formula	symmetry	system	functional	Ag solution energy E_sol [eV]	Ag solution enthalpy at saturation [eV]	volume change per Ag solute atom [Å³]
Ga1 Hf2 N1	P63/mmc, No. 194	dilute Ag solute	r²SCAN	0.71	0.71	3.6